Simulation summary

formula  space group  method  result
NaNiO  I4/mmm, tetragonal  r2SCAN  density 3.74 g/cc; signed distance to the hull of all other phases (positive above) 153 meV per atom; E_coh 3.86 eV/atom; N(E_F) 1.00 per eV per atom
Mg2Ga2Se4S  P-3m1, trigonal  rev-vdW-DF2  density 4.31 g/cc; signed distance to the hull of all other phases (positive above) 24 meV per atom